Computed values

With PBE, we obtain for NaI in #225 a net moment of 0.00 μB per formula unit.

With r2SCAN, we obtain for LiAsSe<sub>2</sub> in #62 a net moment of 0.00 μB per formula unit.

Calculations on KGdTe<sub>2</sub>O<sub>8</sub> in #63 with r2SCAN yield a net moment of 7.00 μB per formula unit.

Calculations on InPO<sub>4</sub> in #31 with r2SCAN yield a net moment of 0.00 μB per formula unit.

Calculations on AlTi3N2 in P63/mmc with r2SCAN yield a net moment of 0.00 μB per formula unit.

With r2SCAN, we obtain for FeRhO<sub>3</sub> in #161 a net moment of 0.00 μB per formula unit.

With HSE06, we obtain for RbCuO<sub>2</sub> in #63 a net moment of 0.00 μB per formula unit.

With r²SCAN+rVV10, we obtain for RbIrS2 in R-3m a net moment of 0.00 μB per formula unit.